trigonal Zr2C (P-3m1, #164) by PET-MAD-S 1.6 (machine-learned potential) => cell volume (Z = 1) 53.62 Å³
monoclinic PtCu5 (P2/m, #10) by r²SCAN => unit-cell volume 73.64 Å³, number of atoms in the cell 6
hexagonal LaIrGe (P63/mmc, #194) by PET-OMAD-S (machine-learned potential) => cell volume 131.5 Å³, number of atoms in the cell 6
A15 W3Si by HSE => volume of the conventional unit cell (Z = 2) 117.9 Å³
ScZrFeSiGe (Cm) by r²SCAN+rVV10 => conventional cell volume 324.8 Å³, number of atoms in the cell 20
Ga4SbAs3 (P-43m) by GGA-PBE => unit cell volume 203.8 Å³, number of formula units Z 1, volume per atom 25.47 Å³
hexagonal RbLiCrO4 (P63, #173) by TPSS => cell volume V (Z = 2) 239.4 Å³, volume per atom 17.10 Å³
hexagonal Ti10Si3As3 (P-62m, #189) by r²SCAN => unit cell volume 248.5 Å³, number of formula units Z 1
high-pressure clinoenstatite (MgSiO3) (C2/c) by r²SCAN => cell volume 403.6 Å³, number of atoms in the cell 40
cubic HoRu3C (Pm-3m, #221) by r²SCAN => volume of the unit cell (5 atoms) 70.20 Å³
Ti2NbMoN4 (Cmmm) by PET-MAD-S 1.6 (machine-learned potential) => volume of the conventional unit cell 159.4 Å³, number of atoms in the cell 16
tetragonal ordered MgS0.8Se0.2 (I4/mmm, #139) by GGA-PBEsol => unit-cell volume 358.9 Å³, number of atoms in the cell 20
NiPd5 (P-62m) by r²SCAN (remark: doubtful: two programs disagree under PBEsol) => unit cell volume (6 atoms) 86.70 Å³
tetragonal K2MgCl2Br2 (I4/mmm, #139) by vdW-DF-cx => unit-cell volume 408.4 Å³, number of formula units Z 2
TaRu3Al2 (Cmmm) by BEEF-vdW => conventional cell volume (Z = 2) 173.6 Å³
monoclinic Bi3SbS2Te4 (Cm, #8) by DFT-LDA => volume of the unit cell 590.8 Å³, number of formula units Z 2
hexagonal ordered Pd2Ge0.5Si0.5 (P-6m2, #187) by MACE-MPA-0 (machine-learned potential) => unit cell volume 89.22 Å³, number of atoms in the cell 6
HfV3O8 (P2/m) by GGA-PBE => volume of the unit cell 129.8 Å³, number of atoms in the cell 12
tetragonal Ti2CdN2 (P4mm, #99) by RPBE => cell volume V (5 atoms) 86.20 Å³
Ge2BiSbTe5 (R3m) by r²SCAN+rVV10 => cell volume (hexagonal axes, 27 atoms) 838.9 Å³
rhombohedral CdAl4P4Te (R3m, #160) by BEEF-vdW => cell volume V (hexagonal axes) 697.7 Å³, number of atoms in the cell 30
Nb5Co4Ge (C2/m) by r²SCAN => unit cell volume 1166 Å³, number of formula units Z 8
orthorhombic Cs2Zn3Cd5P2As4 (Fmm2, #42) by N12 => volume of the unit cell 1590 Å³, number of formula units Z 4, volume per atom 24.84 Å³
tetragonal TaSbO5 (I4mm, #107) by PW91 => cell volume (14 atoms) 267.7 Å³